Simulation summary

[r2SCAN+U] CoF6Pd [R-3]: electron band mass = 3.90 m0